DFT results

crystal  space group  theory  result
ordered In₀.₂Al₀.₈Sb  I4̄  PET-OMAD-S (machine-learned potential)  cell volume V (20 atoms) 601.6 Å³
ordered ZnS₀.₅Te₀.₅  P3m1  SG4  cell volume V (12 atoms) 280.5 Å³
Fe₃GaSi₂  P3̄m1  r²SCAN  cell volume V 63.48 Å³; number of atoms in the cell 6; volume per atom 10.58 Å³
Mg3Zn3GeO8  C2/m  r²SCAN  cell volume V (30 atoms) 301.1 Å³; volume per atom 10.04 Å³